Computed values

formula & space group & theory & result \\
\hline
MgLa$_3$O & Pm$\bar{3}$m & r2SCAN meta-GGA & cell volume V (Z = 1) 134.4 Å³ \\
VC & P-6m2 & DFT (PBEsol) & cell volume V 18.21 Å³; number of atoms in the cell 2 \\
Sn$_2$RbBr$_5$ & I4/mcm & r²SCAN+D4 & cell volume V 1073 Å³; number of formula units Z 4; volume per atom 33.54 Å³ \\
Zn$_2$HgBeMg$_2$Te$_6$ & C2 & SCAN+rVV10 & cell volume V 706.8 Å³; number of formula units Z 2 \\
Cr3Si-type Ta$_3$Si & - & r2SCAN meta-GGA & cell volume V (Z = 2) 132.5 Å³ \\
KBC$_4$N$_4$ & I4$_1$/a & r2SCAN meta-GGA & cell volume V 693.2 Å³; number of formula units Z 4 \\
HgCa & Cmcm & r2SCAN meta-GGA & cell volume V 225.4 Å³; number of formula units Z 4 \\
Be$_2$MgAs$_2$ & P$\bar{3}$m1 & HSE06+D3 & cell volume V (Z = 1) 75.10 Å³ \\
TlSc$_3$B & Pm$\bar{3}$m & DFT (PBE) & cell volume V (5 atoms) 103.1 Å³; volume per atom 20.62 Å³ \\
Al$_5$La$_9$S$_{21}$ & P6$_3$ & HSE06 hybrid DFT & cell volume V 1633 Å³; number of formula units Z 2; volume per atom 23.33 Å³ \\
GaSb$_2$PAs$_2$ & I$\bar{4}$m2 & PET-MAD-S 1.6 (machine-learned potential) & cell volume V (Z = 2) 338.0 Å³ \\
CdMgSe$_2$ & P1 & PET-MAD-S 1.6 (machine-learned potential) & cell volume V 215.0 Å³; number of formula units Z 2 \\